1. LaNiCuGaSn (P4/nmm, tetragonal): r²SCAN Cu 3d electron count per atom (filled states) 9.7, centre of gravity of the occupied Cu 3d states with respect to the Fermi energy -3.15 eV, Ga 4s electron count per atom (filled states) 1.3, centre of gravity of the occupied Ga 4s states with respect to the Fermi energy -6.41 eV, Ga 4p electron count per atom (filled states) 2.5, centre of gravity of the occupied Ga 4p states with respect to the Fermi energy -2.25 eV